Computed values

## GaAlN2 in P3m1
PBEsol+D3 results
calculated band gap: 2.92 eV

## Cs2SrMgBi2 in Pccm
r²SCAN+rVV10 results
volume: 43.2 Å³ per atom